r²SCAN+rVV10 gives 1L-MgPSe3/1L-bismuth tellurobromide an interfacial binding energy (Eb) of 10.32 meV/Å² and an interface spacing of 3.546 angstrom.
r²SCAN+rVV10 gives 1L-In2Se3-oct/1L-gallium selenide an interfacial binding energy (Eb) of 12.5 meV/Å², an interface spacing of 3.50 angstrom and an interfacial dipole of 0.161 eV.
r²SCAN+rVV10 gives 1L-WSeTe/1L-indium monoselenide an interfacial binding energy (Eb) of 14.3 meV/Å², an interface spacing of 3.72 angstrom and an interfacial dipole of -0.100 eV.
r²SCAN+rVV10 gives 1L-zirconium diselenide/1L-WSTe (remark: unreliable, as it has next to no gap) an interfacial binding energy (Eb) of 16.92 meV/Å² and an interface spacing of 3.641 angstrom.
r²SCAN+rVV10 predicts that 1L-WSSe/1L-molybdenum diselenide has an interfacial binding energy (Eb) of 17.55 meV/Å², an interface spacing of 3.542 angstrom and an interfacial dipole of -0.032 eV.
r²SCAN+rVV10 predicts that In2Se3-tet on PtTe2 has an interfacial binding energy (Eb) of 13.3 meV/Å², an interface spacing of 3.66 angstrom and an interfacial dipole of 0.0197 eV.
r²SCAN+rVV10 predicts that 1L-yttrium oxybromide/1L-MoSTe has an interfacial binding energy (Eb) of 13.3 meV/Å², an interface spacing of 3.75 angstrom and an interfacial dipole of -0.0746 eV.
r²SCAN+rVV10 gives 1L-PbFI/1L-Bi2Te2Se an interfacial binding energy (Eb) of 11.20 meV/Å² and an interface spacing of 3.759 angstrom.
r²SCAN+rVV10 gives 1L-PbBi2Te4/1L-bismuth oxyiodide an interfacial binding energy (Eb) of 12.1 meV/Å², an interface spacing of 3.75 angstrom and an interfacial dipole of 0.0904 eV.
r²SCAN+rVV10 predicts that Mo0.25W0.75Se2 on MoSeTe has an interfacial binding energy (Eb) of 17.4 meV/Å², an interface spacing of 3.74 angstrom and an interfacial dipole of 0.0521 eV.
r²SCAN+rVV10 predicts that 1L-MoxW1−xTe2 (x = 0.5)/1L-molybdenum sulfide selenide has an interfacial binding energy (Eb) of 17.69 meV/Å², an interface spacing of 3.609 angstrom and an interfacial dipole of -0.155 eV.
r²SCAN+rVV10 predicts that 1L-MoxW1−xS2 (x = 0.25)/1L-WSTe has an interfacial binding energy (Eb) of 18.26 meV/Å², an interface spacing of 3.676 angstrom and an interfacial dipole of 0.105 eV.
r²SCAN+rVV10 gives 1L-germanium selenide/1L-titanium nitride bromide (remark: unreliable, as it has next to no gap) an interfacial binding energy (Eb) of 14.94 meV/Å², an interface spacing of 3.378 angstrom and an interfacial dipole of -0.595 eV.
r²SCAN+rVV10 gives 1L-aluminum oxychloride/1L-tin monosulfide an interfacial binding energy (Eb) of 11.5 meV/Å², an interface spacing of 3.53 angstrom and an interfacial dipole of -0.160 eV.
r²SCAN+rVV10 gives 1L-MoTeS/1L-MoxW1−xS2 (x = 0.5) an interfacial binding energy (Eb) of 17.9 meV/Å², an interface spacing of 3.36 angstrom and an interfacial dipole of 0.0631 eV.
r²SCAN+rVV10 gives 1L-tin disulfide/1L-tungsten disulfide an interfacial binding energy (Eb) of 15.0 meV/Å², an interface spacing of 3.40 angstrom and an interfacial dipole of -0.00849 eV.
r²SCAN+rVV10 gives 1L-MoSeTe/1L-WSSe an interfacial binding energy (Eb) of 17.61 meV/Å², an interface spacing of 3.779 angstrom and an interfacial dipole of -0.039 eV.
r²SCAN+rVV10 gives 1L-tin diselenide/1L-MoSeTe (remark: unreliable, as it has next to no gap) an interfacial binding energy (Eb) of 15.27 meV/Å², an interface spacing of 3.676 angstrom and an interfacial dipole of 0.434 eV.
r²SCAN+rVV10 predicts that 1L-tungsten sulfoselenide/1L-PtTeS has an interfacial binding energy (Eb) of 16.41 meV/Å², an interface spacing of 3.283 angstrom and an interfacial dipole of -0.141 eV.
r²SCAN+rVV10 predicts that 1L-ZrSeS/1L-hafnium trisulfide has an interfacial binding energy (Eb) of 15.13 meV/Å², an interface spacing of 3.337 angstrom and an interfacial dipole of 0.103 eV.
r²SCAN+rVV10 gives 1L-MoSTe/1L-gallium selenide an interfacial binding energy (Eb) of 14.67 meV/Å², an interface spacing of 3.706 angstrom and an interfacial dipole of -0.055 eV.
r²SCAN+rVV10 predicts that 1L-bismuth oxyiodide/1L-In2Se3-oct has an interfacial binding energy (Eb) of 11.65 meV/Å², an interface spacing of 3.638 angstrom and an interfacial dipole of -0.081 eV.